Formula, Space group, System, Method, Result
Ba0.25Ca0.75MoO4, I41/a, random alloy, r²SCAN, mean nearest neighbour distances (Ba–O) 2.68 Å; mean nearest neighbour distances (Ca–O) 2.49 Å
BaMo0.7Zr0.3(PO4)2, P-1, random alloy, r²SCAN+U, mean nearest neighbour distances (Mo–O) 2.03 Å; mean nearest neighbour distances (Zr–O) 2.08 Å